Computed values

r2SCAN+rVV10 run on Sn₂TeSe [Pmc2₁], temperature: 300 finished: lattice thermal conductivity along the c axis at 300 K (BTE, r2SCAN) = 0.67 W/mK
r2SCAN+rVV10 run on Zn3SiP2Se2 [P-4m2], temperature: 300 finished: lattice thermal conductivity along the c axis at 300 K (BTE, r2SCAN) = 11.22 W/mK
r2SCAN+rVV10 run on KPb₄LaSe₆ [I4₁/amd], temperature: 300 finished: lattice thermal conductivity along the c axis at 300 K (BTE, r2SCAN) = 0.97 W/mK
r2SCAN run on Sr₂HfZrN₄ [R-3m], temperature: 300 finished: lattice thermal conductivity along the c axis at 300 K (BTE, r2SCAN) = 3.81 W/mK
r2SCAN run on MgZn₂O₃ [R3m], temperature: 300 finished: lattice thermal conductivity along the c axis at 300 K (BTE, r2SCAN) = 24.08 W/mK
r2SCAN run on Lu4SnGe2O12 [C2/m], temperature: 300 finished: lattice thermal conductivity along the c axis at 300 K (BTE, r2SCAN) = 11.47 W/mK
r2SCAN run on In₂SbP [I-42d], temperature: 300 finished: lattice thermal conductivity along the c axis at 300 K (BTE, r2SCAN) = 13.41 W/mK
r2SCAN run on ZnSi₇P₂ [P-4m2], temperature: 300, grain: 20 finished: lattice thermal conductivity along the c axis at 300 K (BTE, r2SCAN) = 19.97 W/mK
r2SCAN run on K₆Mg₃As₄S₁₆ [I-43d], temperature: 300 finished: lattice thermal conductivity along the c axis at 300 K (BTE, r2SCAN) = 0.89 W/mK
r2SCAN+rVV10 run on ScInTe₃ [R3m], temperature: 300 finished: lattice thermal conductivity along the c axis at 300 K (BTE, r2SCAN) = 1.38 W/mK
r2SCAN run on Be5O4F2 [Amm2], temperature: 300 finished: lattice thermal conductivity along the c axis at 300 K (BTE, r2SCAN) = 33.33 W/mK
r2SCAN run on CuMg₂InSe₄ [I-42m], temperature: 300 finished: lattice thermal conductivity along the c axis at 300 K (BTE, r2SCAN) = 5.84 W/mK
r2SCAN run on Ag2MgSiTe4 [I-4], temperature: 300 finished: lattice thermal conductivity along the c axis at 300 K (BTE, r2SCAN) = 1.00 W/mK
r2SCAN+D4 run on silicon monosulfide [Cmc2₁], temperature: 300 finished: lattice thermal conductivity along the c axis at 300 K (BTE, r2SCAN) = 13.37 W/mK